Simulation summary

Compound  Symmetry  Method  Result
NaH₂I  No. 11  HSE06+D3  unit cell volume (8 atoms) 189.3 Å³
Pr₇AlNb₈O₃₂  No. 5  DFT (r2SCAN)  cell volume (Z = 2) 1278 Å³